Ba₂CrO₅ (space group No. 12) by DFT-r2SCAN -> theoretical smallest direct gap 1.35 eV
double perovskite Ba₂YbRuO₆ by DFT-r2SCAN -> spin polarisation of the current along its most favourable direction 0.0 %, largest altermagnetic splitting between spin-up and spin-down bands 0.00 eV, mean altermagnetic band splitting 0.000 eV
ZrTaN₂ (space group No. 187) by DFT-r2SCAN -> intrinsic resistivity at 300 K 28.0 μΩ-cm
TlBi₂ (space group No. 65) by DFT-r2SCAN -> cell volume per atom 32.0 Å3/atom
LiIrSb (space group No. 216) by DFT-PBEsol -> density 9.68 g/cc, total density of states (TDOS) at EF 0.54 per eV per atom
RbCrSe₂ (space group No. 160) by DFT-r2SCAN -> density 4.93 g/cc, decomposition energy ΔEd (compound minus competing phases) -21 meV per atom, E_coh per atom 3.41 eV atom⁻¹
VOsB₈ (space group No. 18) by DFT-PBE -> magnetization M 0.00 μB/atom
VO₂(B) (space group No. 12) by DFT-r2SCAN -> density 4.07 g/cc, decomposition energy ΔEd (compound minus competing phases) -12 meV per atom, E_coh per atom 6.09 eV atom⁻¹, total density of states (TDOS) at EF 0.29 per eV per atom; vs measured: density 4.05 g/cm³ (VO2(B)); VO2 (P21/c): cohesive energy 5.96 eV per atom (heats of formation)
NaTaCl6 (space group P42/mcm) by DFT-r2SCAN -> formation energy per atom -1.68 eV atom⁻¹; vs measured: NaTaCl6 (phase not stated): formation enthalpy -1288.6 kJ/mol (single crystal, 298 K)
CsLiRe₂O₈ (space group No. 164) by DD-r2SCANH with spin-orbit coupling -> theoretical band gap 8.15 eV
ThPt₂Ge₂ (space group No. 129), (102)-oriented surface, another termination by r2SCAN+rVV10 -> E_surf 1.62 J m-2
Rb2ZrF6 (space group P-3m1) by DFT-PBE -> density 3.72 g/cc, decomposition energy ΔEd (compound minus competing phases) -14 meV per atom, E_coh per atom 5.04 eV atom⁻¹